Computed values

| crystal | space group | functional | ΔE (vs. R-3m phase) [meV/atom] |
|---|---|---|---|
| cubic VCsCl₆ | F-43m | PBEsol | -8.02 |